First-principles data

r2SCAN meta-GGA run on Ni3GaGe3 (R-3) finished: field gradient Vzz (Ni) = -2.19 ×10²¹ V/m², field gradient's asymmetry (Ni) = 0.64, quadrupole coupling size (Ni) = 8.56 MHz, highest NQR line (Ni) = 4.56 MHz, field gradient Vzz (Ga) = 13.0 ×10²¹ V/m², field gradient's asymmetry (Ga) = 0.00
r2SCAN+rVV10 run on NiAl(110) contact to 1L MoSSe (Se side down) finished: unrelaxed work of separation = 0.637 J/m², spacing = 2.52 Å, work function of the contact = 4.87 eV, change of vacuum level on adding the sheet = 0.266 eV